Simulation summary

crystal	space group	theory	result
Ti2Ag	#139	BEEF-vdW	cell volume V 105.1 Å³; number of formula units Z 2
Sr2Hg3Al	#187	PET-MAD-S 1.6 (machine-learned potential)	cell volume V (Z = 1) 167.6 Å³
ZnP2O6	#15	PBE	unit cell volume 433.2 Å³; number of formula units Z 4; volume per atom 12.03 Å³
Ca5Ga2As6	#55	r2SCAN	cell volume 621.1 Å³; number of formula units Z 2
Pd9Zn9Si2	#123	r2SCAN	unit cell volume (20 atoms) 278.2 Å³
Al6AsSb5	#25	PET-OMat-S (machine-learned potential)	volume of the conventional unit cell 348.2 Å³; number of atoms in the cell 12
PdSeO4	#15	SevenNet-l3i5 (machine-learned potential)	volume of the unit cell (Z = 4) 406.9 Å³
Ca3Al2Si2	#71	PBEsol	unit cell volume 333.6 Å³; number of formula units Z 2
Ca3MgPBiI2	#6	r2SCAN	cell volume V 257.2 Å³; number of atoms in the cell 8
GaIn3AlN5	#44	PBEsol	volume of the conventional unit cell (20 atoms) 270.1 Å³; volume per atom 13.50 Å³
Ga3BN2P2	P3m1	vdW-DF2	unit cell volume 119.1 Å³; number of atoms in the cell 8
Nb2Mo3	R-3m	PET-OMat-S (machine-learned potential)	cell volume V (hexagonal axes) 250.5 Å³; number of atoms in the cell 15
Ru6Si	Cmcm	r2SCAN	volume of the unit cell (Z = 20) 1848 Å³; volume per atom 13.20 Å³
SbAsN2O2	#1	mBEEF	volume of the unit cell (6 atoms) 105.1 Å³
PtZnSb2	P-3m1	PBE	volume of the unit cell 90.57 Å³; number of formula units Z 1
AuSn3Sb6	#166	PBEsol	cell volume (hexagonal axes) 811.8 Å³; number of atoms in the cell 30
C5H5N3O	#14	r²SCAN+rVV10	cell volume 507.9 Å³; number of formula units Z 4
YNbO4	#14	PBEsol	cell volume V (Z = 2) 155.4 Å³; volume per atom 12.95 Å³
CsPrS2	#166	r2SCAN	volume of the unit cell (hexagonal axes) 384.2 Å³; number of formula units Z 3
CaCuBi	#186	PBEsol	conventional cell volume (Z = 2) 137.7 Å³
NiGa4	#139	r2SCAN	volume of the unit cell (Z = 2) 167.0 Å³
Cu2TlBSe4	I-4	HSE06	volume of the conventional unit cell 339.4 Å³; number of atoms in the cell 16
Sc2Ti2Ni8Al3Ga	#8	PBEsol	volume of the unit cell 432.4 Å³; number of atoms in the cell 32
Si5C	I-4m2	GFN1-xTB (tight binding)	cell volume (12 atoms) 214.3 Å³; volume per atom 17.86 Å³